Formula	Space group	Functional	Result
Zr2S	P6_3/mmc	r2SCAN meta-GGA	unit cell volume (Z = 2) 122.6 Å³
TiVO4	C222_1	r2SCAN+U	volume of the conventional unit cell (24 atoms) 269.8 Å³
Hf2SiGeO8	I-4m2	HSE06 hybrid DFT	volume of the conventional unit cell (24 atoms) 268.9 Å³
AlIn2Ga2P3As2	Cm	GFN1-xTB (tight binding)	unit-cell volume (20 atoms) 468.8 Å³